Calculated properties

- potassium tin bromide K2SnBr6 (P21/c): r2SCAN+rVV10 C44 10.1 GPa, C55 9.2 GPa, C66 4.6 GPa, C15 0.9 GPa, C25 0.1 GPa, C35 -1.2 GPa
- ordered LiSn0.5Ge0.5S2 (Cm): HSE06 (remark: doubtful: it includes the strain energy of another functional's geometry) E_f -0.82 eV per atom
- Ca-La-Ru compound Ca2La3Ru (Immm): r²SCAN Vzz(Ca) -0.89 ×10²¹ V/m², EFG asymmetry parameter η at the Ca site 0.14, Ca NQCC (absolute value) 0.877 MHz, frequency of the uppermost Ca NQR line 0.188 MHz, Vzz(Ru) 1.31 ×10²¹ V/m², EFG asymmetry parameter η at the Ru site 0.00
- cesium rubidium plutonium bromide CsRbPuBr6 (P-31c): r2SCAN+rVV10 m* of holes parallel to the (001) plane 7.6 m_e, hole effective mass along the c axis 1.9 m_e
- thallium rubidium selenide TlRbSe (F-43m): HSE06 crystal density 5.090 g/cm3, mean distance to the closest neighbouring atom 3.393 Å, lattice parameter a 7.837 Å, mean distance between the thallium site and the 4 closest atoms 3.393 Å
- CuTiTe2 (P21/m): HSE06 calculated VBM–CBM gap 0.00 eV
- Y2Gd2K2O3NI5 (C2/m): HSEsol calculated band gap with SOC 2.30 eV, crystal density 5.36 g/cm3, decomposition energy (negative if stable) 96 meV atom⁻¹
- barium tin oxide Ba4Sn3O10 (I4/mmm), missing Ba atom (VBa), site 4e at 0 0 0.3: HSE06 (remark: further charges may be stable) (2+/1-) thermodynamic transition level above the valence band edge 0.52 eV, (2+/1-) thermodynamic transition level below the conduction band edge 2.61 eV, (1-/2-) thermodynamic transition level above the valence band edge 0.78 eV, (1-/2-) thermodynamic transition level below the conduction band edge 2.35 eV